Computed values

Formula; Space group; System; Method; Remark; Result
AlErZn; P63/mmc; -; r2SCAN; -; "volume-normalised absorption cross-section of a small spherical particle in water over 400–700 nm 19 μm²/μm³; volume-normalised absorption cross-section of a small spherical particle in water over 700–1350 nm 6.3 μm²/μm³"
MgAu2Ga3; Immm; -; r2SCAN; -; "mean Bader charge on magnesium atoms 1.62 e; mean Bader charge on gold atoms -1.35 e; mean Bader charge on gallium atoms 0.36 e"
GeS5ScSr2; Cmc21; -; r2SCAN; -; "Sr 4d PDOS at EF (states/eV/Sr atom) 0.018; Sc 3d PDOS at EF (states/eV/Sc atom) 0.14; Ge 4s PDOS at EF (states/eV/Ge atom) 0.13; Ge 4p PDOS at EF (states/eV/Ge atom) 0.045; S 3p PDOS at EF (states/eV/S atom) 0.031"
LiS2Sm; R-3m; shear strain of +3.38% between the [0001] and [11-20] directions; PBEsol; -; wavenumber of the lowest-lying optical phonon at the Brillouin zone centre (negative if imaginary) 140.9 1/cm
ClLi2RbSe; I4mm; -; PBEsol; -; "hole effective mass mh* harmonically averaged over directions 1.498 m₀; modulus of rigidity (Hill average) 6.86 GPa; E_Hill 18.17 GPa; elastic modulus C11 46.19 GPa; elastic modulus C12 3.23 GPa"
CsCuNpSe3; Cmcm; -; HSE06; -; calculated minimum direct energy gap 2.02 eV
InMg2N4Sb; Pmn21; Au atom occupying a Mg lattice site, substitution level 1/8; r2SCAN; -; "unit-cell parameter a 6.841 Å; lattice constant b 5.969 Å; unit-cell parameter c 5.540 Å; average nearest-neighbor distance at the 4-coordinate dopant site 2.302 Å; lattice volume change on a per-atom basis 1.514 %"
Ge2PtRh; P21/m; -; r2SCAN; -; volume per atom 15.7 Å^3/atom
AsGe2La6Te3; C2/m; -; r²SCAN+rVV10; metallic, and in good metals electrons carry most of the heat; "Pugh ratio (K/G) 1.71; longitudinal acoustic velocity 4.20 km s⁻¹; S-wave velocity VS 2.41 km s⁻¹; average sound speed v_avg 2.67 km s⁻¹; θ_Debye 250 K; minimum lattice thermal conductivity 0.50 W m-1 K-1"
BaCuTe3Y; Cmcm; Zr atom occupying an Y lattice site; r²SCAN+rVV10 with HSE06 band edges; further charges may be stable; "(+/0) level relative to the valence band maximum 0.81 eV; donor ionization energy (+/0) 0.35 eV"
tetragonal O2Zr; -; holes in the valence band; HSE06 with spin–orbit coupling; -; "maximum S²σ/τ at room temperature 54 ×10¹⁰ W/(m K² s); maximum S²σ/τ at 600 K 95 ×10¹⁰ W/(m K² s); maximum S²σ/τ at 900 K 120 ×10¹⁰ W/(m K² s)"
half-Heusler BiPtY; -; -; r2SCAN; -; volume per atom 25.1 Å^3/atom